DFT results

SrLa2Pt3Bi4 (space group #122) was studied in DFT (r2SCAN), where its total spin moment equals 0.00 μB/formula unit.

LaGaTe3 (space group #2) was studied in r2SCAN+rVV10, where its total spin moment equals 0.00 μB/formula unit.

MgCu2Ga (space group #225) was studied in DFT-PBE, where its total spin moment equals 0.00 μB/formula unit.

Within DFT (LDA), MgCu2Zn3O6 (space group #157) (remark: another spin order may be lower) is found to have a total spin moment of 1.87 μB/formula unit.

Within r2SCAN+D4, As10Se3 (space group #166) is found to have a total spin moment of 0.00 μB/formula unit.

Fe2CoNi (space group #63) was studied in DFT-PBEsol (remark: another spin order may be lower), where its total spin moment equals 7.59 μB/formula unit.

Co2WMoO8 (space group #3) was studied in hybrid DFT (HSE06) (remark: another spin order may be lower), where its total spin moment equals 6.0 μB/formula unit.

CoRu3Ni2Si3 (space group #119) was studied in DFT (r2SCAN) (remark: another spin order may be lower), where its total spin moment equals 4.09 μB/formula unit.